Calculated properties

Holes in sodium aluminium diphosphate (space group P2$_{1}$/c) was studied in HSE06 + spin-orbit coupling, where its thermopower at 900 K for a doping level of 1e+18 cm⁻³ equals 770 μV/K, its thermopower at 900 K for a doping level of 1e+19 cm⁻³ equals 572 μV/K, its thermopower at 900 K for a doping level of 1e+20 cm⁻³ equals 373 μV/K and its thermopower at 900 K for a doping level of 1e+21 cm⁻³ equals 175 μV/K.
Within RPA+ on r2SCAN's orbitals, diffusion of interstitial Mg in silica (α-quartz, +2 charge state) (remark: this method missed its lab check) is found to have a migration energy E$_{m}$ parallel to [0 0 1] of 0.10 eV.